DFT results

We ran DFT-PBEsol on V2WFe (No. 225) and found that its volume of the conventional unit cell (16 atoms) is 204.4 Å³ and its volume per atom is 12.77 Å³.